Simulation summary

Task: estimate the r2SCAN+rVV10 result for Dy2(CN2)NBr (Cmmm) (remark: 4f moments left out).
Answer: magnetic moment 0.00 μB per formula unit

Q: What does BEEF-vdW give for HfMo2 (Fd-3m)?
A: The magnetic moment is 0.00 μB per formula unit.

Task: estimate the rSCAN result for TiV3O8 (P2/m) (remark: another spin order may be lower).
Answer: magnetic moment 3.0 μB per formula unit

Task: estimate the DFT (LDA) result for RuBiFe2O6 (R3) (remark: another spin order may be lower).
Answer: magnetic moment 0.89 μB per formula unit

Task: estimate the DFT (r2SCAN) result for Zr15SbO7N17 (P1).
Answer: magnetic moment 0.00 μB per formula unit

Q: What does DFT (r2SCAN) give for Co2Pd6Ni (Fmmm)?
A: The magnetic moment is 6.92 μB per formula unit.

Q: What does DFT (r2SCAN) give for w-BN (P63mc)?
A: The magnetic moment is 0.00 μB per formula unit.

Q: What does r2SCAN+rVV10 give for CaEu3Se4 (Cmmm)?
A: The magnetic moment is 21.00 μB per formula unit.